| Formula | Symmetry | Functional | Result |
|---|---|---|---|
| platinum selenide (PtSe4) | #14 | r2SCAN+D4 | cell volume 229.6 Å³; number of atoms in the cell 10 |
| Ti-Ag-Al compound TiAg2Al | #123 | HSE12 | cell volume 67.40 Å³; number of formula units Z 1; volume per atom 16.85 Å³ |
| magnesium cadmium mercury sulfide (MgCdHgS3) | #156 | PBEsol | cell volume (6 atoms) 145.6 Å³ |
| copper tantalum oxide (Cu3Ta4O12) | #12 | r2SCAN | cell volume 549.9 Å³; number of formula units Z 2 |
| vanadium tin sulfide (VSn3S8) | #10 | PBE+D3(BJ) | cell volume (12 atoms) 252.9 Å³ |
| ordered Mg0.25Zn0.75O | #156 | PBEsol | cell volume (8 atoms) 94.50 Å³ |
| indium gallium phosphide (InGaP2) | #156 | LDA | cell volume 89.13 Å³; number of formula units Z 1 |
| Al4PAs3 | Amm2 | MACE-MPA-0 (machine-learned potential) | cell volume 362.5 Å³; number of formula units Z 2 |